Calculations on Mn3CoB4 [Pm] with DFT-r2SCAN yield a unit cell volume (8 atoms) of 65.36 Å³.
Calculations on Zr3Ni2Pt2As4 [Pm] with DFT-r2SCAN yield a unit cell volume of 189.3 Å³, a number of formula units Z of 1 and a volume per atom of 17.21 Å³.
Calculations on Rb3Sr2NpO6 [C2/m] with DFT-r2SCAN yield a unit cell volume (Z = 2) of 447.6 Å³ and a volume per atom of 18.65 Å³.
With DFT-HSE06, we obtain for CaPdH6 [R-3m] a unit cell volume (hexagonal axes, 24 atoms) of 221.9 Å³ and a volume per atom of 9.246 Å³.
Calculations on NbIr2Co [P4/mmm] with DFT-PBEsol yield a unit cell volume of 54.82 Å³, a number of atoms in the cell of 4 and a volume per atom of 13.71 Å³.
Calculations on Ba3Mg4Si4 [Immm] with DFT-r2SCAN yield a unit cell volume of 572.0 Å³ and a number of formula units Z of 2.
Calculations on ZrRhP [F-43m] with DFT (LDA) yield a unit cell volume (Z = 4) of 203.9 Å³ and a volume per atom of 16.99 Å³.
Calculations on HfZrSn2O8 [C2/m] with MACE-MPA-0 (machine-learned potential) yield a unit cell volume of 308.9 Å³ and a number of formula units Z of 2.
Calculations on ZnCdHg2SeS2Te [Pm] with DFT-PBEsol yield a unit cell volume of 211.9 Å³ and a number of formula units Z of 1.
Calculations on ZrCr6P4 [P-6m2] with DFT-r2SCAN yield a unit cell volume (Z = 1) of 147.1 Å³.
Calculations on Ti5Li3 [P4/mmm] with DFT-HSE06 yield a unit cell volume of 146.1 Å³ and a number of formula units Z of 1.
With EAM (force field), we obtain for Cu8Ti2Pt [C2/m] a unit cell volume of 280.9 Å³, a number of formula units Z of 2 and a volume per atom of 12.77 Å³.
Calculations on Mg2Y [P6/mmm] with vdW-DF-cx yield a unit cell volume of 77.46 Å³, a number of formula units Z of 1 and a volume per atom of 25.82 Å³.
With MS0, we obtain for hexagonal molybdenum monophosphide a unit cell volume of 28.66 Å³ and a number of atoms in the cell of 2.
Calculations on MgPbMo2O8 [I-4] with DFT-HSE06 yield a unit cell volume (Z = 2) of 314.4 Å³.
Calculations on RbTlCdSe2 [C2/m] with DFT-PBEsol yield a unit cell volume (20 atoms) of 655.2 Å³.